LDA run on GaAl3Sb2As2 (P-4m2) finished: hole mass (harmonic mean over directions) = 0.144 m_e
r²SCAN run on Ga3 Ge2 Lu3 Ni1 (P-62m) finished: volume = 18.1 Å³/atom